Computed values

CuHg$_{2}$InSe$_{4}$ (I$\bar{4}$2m, no. 121) was studied in DFT (r2SCAN), where its unit cell volume equals 430.9 Å³ and its number of formula units Z equals 2.
CuAlGaSe4 (I-4) was studied in PET-MAD-S 1.6 (machine-learned potential), where its unit cell volume (14 atoms) equals 330.7 Å³.
Within DFT-PBE, Y$_{5}$Fe$_{2}$Co$_{3}$Ga (Cmcm, no. 63) is found to have a unit cell volume (Z = 4) of 865.9 Å³.
Within PET-MAD-S 1.6 (machine-learned potential), YAlH$_{6}$ (R$\bar{3}$m, no. 166) is found to have a unit cell volume (hexagonal axes) of 199.5 Å³, a number of atoms in the cell of 24 and a volume per atom of 8.313 Å³.
Within DFT-PBEsol, Ag$_{2}$PdO$_{2}$ (Immm, no. 71) is found to have a unit cell volume (10 atoms) of 132.7 Å³ and a volume per atom of 13.27 Å³.
LiGa$_{2}$BrCl$_{6}$ (Fdd2, no. 43) was studied in r2SCAN+rVV10, where its unit cell volume equals 2533 Å³ and its number of formula units Z equals 8.
ZnSc2O4 (R3m) was studied in DFT-PBEsol, where its unit cell volume (hexagonal axes) equals 495.0 Å³ and its number of atoms in the cell equals 42.
barium metaphosphate (C2/c, no. 15) was studied in DFT (r2SCAN), where its unit cell volume (36 atoms) equals 461.3 Å³.
CaMg(PO$_{4}$)F (C2/c, no. 15) was studied in DFT (r2SCAN), where its unit cell volume (32 atoms) equals 363.8 Å³ and its volume per atom equals 11.37 Å³.
Within DFT (r2SCAN), Ba$_{2}$CaMnSe$_{4}$ (P2$_{1}$/m, no. 11) is found to have a unit cell volume of 473.3 Å³ and a number of formula units Z of 2.
KHfO$_{3}$ (C2/m, no. 12) was studied in DFT-PBEsol, where its unit cell volume equals 280.8 Å³ and its number of formula units Z equals 4.
alumina (R$\bar{3}$, no. 148) was studied in DFT (r2SCAN), where its unit cell volume (hexagonal axes, Z = 6) equals 267.7 Å³.
Within DFT (r2SCAN), CoGa2S4 (I-42m) is found to have a unit cell volume of 287.7 Å³ and a number of atoms in the cell of 14.
Within r2SCAN+rVV10, NaTlCl$_{2}$ (R$\bar{3}$m, no. 166) is found to have a unit cell volume (hexagonal axes) of 316.6 Å³, a number of atoms in the cell of 12 and a volume per atom of 26.38 Å³.
Within hybrid DFT (HSE06), AgC2N3 (Pnma) (remark: doubtful: it relaxed to a cell whose proportions differ from the given one's by over 8%) is found to have a unit cell volume of 433.3 Å³ and a number of atoms in the cell of 24.
Within DFT (r2SCAN), HfTiB$_{4}$ (P6/mmm, no. 191) is found to have a unit cell volume of 55.20 Å³, a number of formula units Z of 1 and a volume per atom of 9.200 Å³.
Ru$_{4}$GeSi$_{3}$ (R3, no. 146) was studied in PET-OMat-S (machine-learned potential), where its unit cell volume (hexagonal axes) equals 326.6 Å³ and its number of formula units Z equals 3.
Within DFT (r2SCAN), MoBC (Cmcm, no. 63) is found to have a unit cell volume of 106.8 Å³ and a number of formula units Z of 4.
Within DFT (r2SCAN), LaCo2NiC (P4/mmm) is found to have a unit cell volume of 63.85 Å³ and a number of formula units Z of 1.
KAuSe$_{2}$ (P4/mbm, no. 127) was studied in DFT (r2SCAN), where its unit cell volume equals 223.4 Å³, its number of atoms in the cell equals 8 and its volume per atom equals 27.92 Å³.
Hf$_{2}$NbFe$_{8}$Al (R3m, no. 160) was studied in DFT (r2SCAN), where its unit cell volume (hexagonal axes) equals 495.4 Å³, its number of formula units Z equals 3 and its volume per atom equals 13.76 Å³.
diamond-cubic germanium was studied in rSCAN, where its unit cell volume equals 182.9 Å³ and its number of atoms in the cell equals 8.
Within BEEF-vdW, Sc6Ir5 (Immm) is found to have a unit cell volume (Z = 2) of 400.8 Å³.
Within DFT-PBEsol, MgCd$_{3}$Po$_{4}$ (P$\bar{4}$3m, no. 215) is found to have a unit cell volume of 297.6 Å³, a number of formula units Z of 1 and a volume per atom of 37.20 Å³.